Calculated properties

crystal; space group; functional; electron m* at 2° relative to [101] [m0]; electron effective mass along [010] [m0]
monoclinic BaZnMnF7; P21/c; r2SCAN+U; 3.7; 25